First-principles data

* SrRhCuGe2 [I-4m2, no. 119]: DFT-r2SCAN unit cell volume (Z = 2) 189.3 Å³, volume per atom 18.93 Å³
* NiPdSe2 [Pnnm, no. 58]: SevenNet-l3i5 (machine-learned potential) unit cell volume 139.9 Å³, number of atoms in the cell 8
* Ta2NbAsB2 [Amm2, no. 38]: r²SCAN+D3(BJ) unit cell volume (12 atoms) 170.4 Å³
* CdAl4As4Se [R3m, no. 160]: HSE06+D3 unit cell volume (hexagonal axes) 691.2 Å³, number of atoms in the cell 30
* CoNi3 [P-6m2]: SevenNet-0 (machine-learned potential) unit cell volume 43.67 Å³, number of formula units Z 1
* Sn2SbAs2 [R-3m, no. 166]: vdW-DF3-opt2 unit cell volume (hexagonal axes, Z = 3) 383.6 Å³, volume per atom 25.57 Å³
* TaNbW2Al12 [Pmmm, no. 47]: DFT-PBEsol unit cell volume (16 atoms) 244.0 Å³
* YSc2S3 [P-3m1, no. 164]: PET-OMat-S (machine-learned potential) unit cell volume (6 atoms) 113.3 Å³
* Zn3ONBr [P3m1, no. 156]: r²SCAN+rVV10 unit cell volume (6 atoms) 94.44 Å³
* SbS2 [C2/m, no. 12]: r²SCAN+rVV10 unit cell volume 302.5 Å³, number of formula units Z 4
* Al4N2AsSb [Pmm2, no. 25]: DFT-PBEsol unit cell volume 132.4 Å³, number of atoms in the cell 8
* Cd2HgSTe2 [Imm2]: DFT-r2SCAN unit cell volume 383.1 Å³, number of formula units Z 2
* CdHgTe2 [Pmc21, no. 26]: DFT (LDA) unit cell volume 267.4 Å³, number of formula units Z 2
* Sr2RhPd4Sn3 [P-4m2, no. 115]: DFT-r2SCAN unit cell volume 219.8 Å³, number of atoms in the cell 10
* ZnAuCu [Imma, no. 74]: DFT (LDA) unit cell volume 174.9 Å³, number of formula units Z 4, volume per atom 14.57 Å³
* Sr2Ni3Pd3Sn [P1, no. 1]: DFT-HSE06 unit cell volume 167.3 Å³, number of formula units Z 1
* Fe (elemental iron) [Fm-3m, no. 225]: PET-OMat-S (machine-learned potential) unit cell volume (4 atoms) 41.31 Å³
* IrCu2Al [F-43m]: DFT-PBEsol unit cell volume (16 atoms) 202.5 Å³
* Zr2VFe3 [R-3m, no. 166]: MS-PBEl (remark: doubtful) unit cell volume (hexagonal axes, 18 atoms) 266.7 Å³, volume per atom 14.81 Å³
* Bi2HgTe3 [R-3m, no. 166]: r²SCAN+rVV10 unit cell volume (hexagonal axes, 18 atoms) 629.8 Å³, volume per atom 34.99 Å³
* SiO2 (silicon dioxide) [C2, no. 5]: SevenNet-0+D3(BJ) (machine-learned potential) unit cell volume 412.0 Å³, number of formula units Z 8
* PdPt5Ag2 [P2/m, no. 10]: PET-OMAD-S (machine-learned potential) unit cell volume (8 atoms) 121.9 Å³, volume per atom 15.23 Å³
* Co4HfZrSi4 [P4/mmm, no. 123]: DFT-PBEsol unit cell volume 130.6 Å³, number of formula units Z 1
* ferroelectric LN [R3c, no. 161]: MACE-MPA-0+D3(BJ) (machine-learned potential) unit cell volume (hexagonal axes) 324.4 Å³, number of atoms in the cell 30, volume per atom 10.81 Å³
* La2YAlO6 [P-6m2, no. 187]: MACE-MPA-0 (machine-learned potential) unit cell volume (Z = 1) 154.9 Å³
* RuPd12Pt3 [P4/mmm, no. 123]: DFT-r2SCAN unit cell volume 240.0 Å³, number of formula units Z 1
* Hg6SeS2Te3 [P31m, no. 157]: Stillinger-Weber (force field) unit cell volume 355.5 Å³, number of atoms in the cell 12
* Hf3Ru3GeAs2 [P-62m]: DFT-r2SCAN unit cell volume (9 atoms) 144.9 Å³
* Hf2Pd2Ag [P4/mbm, no. 127]: DFT-r2SCAN unit cell volume 184.0 Å³, number of formula units Z 2, volume per atom 18.40 Å³
* In3NAs2 [P3m1, no. 156]: SevenNet-0 (machine-learned potential) unit cell volume (6 atoms) 147.5 Å³, volume per atom 24.58 Å³
* Nb2Cu3Al [P63/mmc]: DFT-r2SCAN unit cell volume (12 atoms) 168.7 Å³
* zincblende gallium(III) nitride: DFT-PBEsol unit cell volume (Z = 4) 90.92 Å³, volume per atom 11.37 Å³